DFT results

When positive charge carriers (holes) in B6 Hf1 O18 Sr7 (#148) is calculated with r2SCAN + spin-orbit coupling (remark: The holes are so heavy that they may hop rather than move in bands, which the calculation assumes), the thermopower S with 1e+18 carriers/cm³ at 600 K is 812 μV K⁻¹, the thermopower S with 1e+19 carriers/cm³ at 600 K is 613 μV K⁻¹, the thermopower S with 1e+20 carriers/cm³ at 600 K is 415 μV K⁻¹ and the thermopower S with 1e+21 carriers/cm³ at 600 K is 216 μV K⁻¹. When holes in CuPt-ordered InGaP2 (R3m) is calculated with HSE06 + spin-orbit coupling, the thermopower S with 1e+18 carriers/cm³ at 600 K is 580 μV K⁻¹, the thermopower S with 1e+19 carriers/cm³ at 600 K is 384 μV K⁻¹, the thermopower S with 1e+20 carriers/cm³ at 600 K is 204 μV K⁻¹ and the thermopower S with 1e+21 carriers/cm³ at 600 K is 80 μV K⁻¹. We ran r2SCAN + spin-orbit coupling on positive charge carriers (holes) in Ba1 O4 S1 (#62) (remark: The holes are so heavy that they may hop rather than move in bands, which the calculation assumes) and found that its thermopower S with 1e+18 carriers/cm³ at 600 K is 866 μV K⁻¹, its thermopower S with 1e+19 carriers/cm³ at 600 K is 667 μV K⁻¹, its thermopower S with 1e+20 carriers/cm³ at 600 K is 469 μV K⁻¹ and its thermopower S with 1e+21 carriers/cm³ at 600 K is 274 μV K⁻¹. When electrons as charge carriers in Ag1 O6 Sb1 Te1 (#163) is calculated with r2SCAN + spin-orbit coupling (remark: The undoped crystal's own electrons and holes change the coefficient by 10 μV/K or more up to 10¹⁸ per cm³ at 600 K and up to 10¹⁹ at 900 K, and the second set's often at heavier doping and lower temperature too. Those values hang on the gap, and on giving electrons and holes the same relaxation time. r2SCAN usually makes a gap too narrow. HSE06 gives these bands a gap of 1.85 eV), the thermopower S with 1e+18 carriers/cm³ at 600 K is -425 μV K⁻¹, the thermopower S with 1e+19 carriers/cm³ at 600 K is -255 μV K⁻¹ and the thermopower S with 1e+20 carriers/cm³ at 600 K is -94 μV K⁻¹. We ran r2SCAN + spin-orbit coupling on positive charge carriers (holes) in Cs1 O12 P3 Th2 (#15) and found that its thermopower S with 1e+18 carriers/cm³ at 600 K is 746 μV K⁻¹, its thermopower S with 1e+19 carriers/cm³ at 600 K is 548 μV K⁻¹, its thermopower S with 1e+20 carriers/cm³ at 600 K is 350 μV K⁻¹ and its thermopower S with 1e+21 carriers/cm³ at 600 K is 157 μV K⁻¹. We ran HSE06 + spin-orbit coupling on electrons in ScGe2TaO8 (I-4m2) and found that its thermopower S with 1e+18 carriers/cm³ at 600 K is -725 μV K⁻¹, its thermopower S with 1e+19 carriers/cm³ at 600 K is -527 μV K⁻¹, its thermopower S with 1e+20 carriers/cm³ at 600 K is -331 μV K⁻¹ and its thermopower S with 1e+21 carriers/cm³ at 600 K is -150 μV K⁻¹. We ran r2SCAN + spin-orbit coupling on positive charge carriers (holes) in Se5 Te1 (#5) (remark: The undoped crystal's own electrons and holes change the coefficient by 10 μV/K or more up to 10¹⁸ per cm³ at 900 K, and the second set's often at heavier doping and lower temperature too. Those values hang on the gap, and on giving electrons and holes the same relaxation time. r2SCAN usually makes a gap too narrow. HSE06 gives these bands a gap of 1.30 eV) and found that its thermopower S with 1e+18 carriers/cm³ at 600 K is 676 μV K⁻¹, its thermopower S with 1e+19 carriers/cm³ at 600 K is 479 μV K⁻¹, its thermopower S with 1e+20 carriers/cm³ at 600 K is 283 μV K⁻¹ and its thermopower S with 1e+21 carriers/cm³ at 600 K is 97 μV K⁻¹. When positive charge carriers (holes) in B1 C1 Ni1 Y1 (#129) is calculated with HSE06 + spin-orbit coupling, the thermopower S with 1e+18 carriers/cm³ at 600 K is -7 μV K⁻¹, the thermopower S with 1e+19 carriers/cm³ at 600 K is -7 μV K⁻¹, the thermopower S with 1e+20 carriers/cm³ at 600 K is -7 μV K⁻¹ and the thermopower S with 1e+21 carriers/cm³ at 600 K is -7 μV K⁻¹.